Computed values

- (10-1) monoclinic Mg16Ti7SnO32 surface in No. 5: r2SCAN surface energy σ 2.0 J/m^2
- (10-11) trigonal Pt2TiO6 surface in No. 150: r²SCAN+U (remark: may be polar) surface energy σ 1.7 J/m^2
- (110) orthorhombic IrTe3 surface in No. 29: r²SCAN+rVV10 surface energy σ 0.7 J/m^2
- (112) bct elemental tin surface in No. 139: r2SCAN (remark: perhaps lowered by a distortion) surface energy σ 0.2 J/m^2 [experiment: Sn (I41/amd): mean surface energy = 0.685 J/m² (solid-vapour, at the melting point)]
- Y3PON4 in I4/mcm, (111) surface: r2SCAN surface energy σ 1.6 J/m^2
- (11-20) 10H-carborundum surface in No. 156, SiC-terminated, with SiC beneath: r2SCAN surface energy σ 3.1 J/m^2 [experiment: SiC (phase not stated): mean surface energy = 2.8 J/m² (ceramic)]
- (10-1) monoclinic Ca2GaRuO6 surface in No. 14, terminated by half a layer of O, with half a layer of O and O beneath: r2SCAN surface energy σ 1.4 J/m^2
- (010) orthorhombic TaWN2 surface in No. 36, 8.7 Å thick film: BEEF-vdW (remark: doubtful: it includes the strain energy of another functional's geometry) surface energy σ 2.3 J/m^2